Computed values

compound & space group & case & method & result \\
\hline
InAsS$_{4}$ & I$\bar{4}$ & Ru on the In site & r²SCAN+rVV10, against HSE06's band edges & donor CTL below the CB minimum 1.68 eV; acceptor transition level relative to the valence band maximum 1.91 eV; distance of the deepest charge transition level from the closer band edge 1.25 eV \\
polar orthorhombic zirconia & - & vanadium on the Zr site & r²SCAN, against HSE06's band edges & donor CTL below the CB minimum 3.26 eV; acceptor transition level relative to the valence band maximum 2.79 eV; distance of the deepest charge transition level from the closer band edge 2.70 eV; defect-related photoluminescence (PL) peak energy 1.78 eV; classical capture barrier height in the configuration coordinate diagram 0.77 eV \\
NaGaGeO$_{4}$ & I$\bar{4}$ & interstitial H & r²SCAN, against HSE06's band edges & donor CTL below the CB minimum 1.19 eV; distance of the deepest charge transition level from the closer band edge 1.19 eV; formation energy of interstitial H⁺ with the Fermi level at the valence band maximum (H$_{2}$ gas reference) -2.42 eV \\
red lead & P4$_{2}$/mbc & interstitial Zn & r²SCAN, against HSE06's band edges & donor CTL below the CB minimum 0.57 eV; distance of the deepest charge transition level from the closer band edge 0.57 eV \\
MgB9N & R-3m & interstitial Br & r²SCAN, against HSE06's band edges & donor CTL below the CB minimum 0.47 eV; acceptor transition level relative to the valence band maximum 1.96 eV; distance of the deepest charge transition level from the closer band edge 0.47 eV \\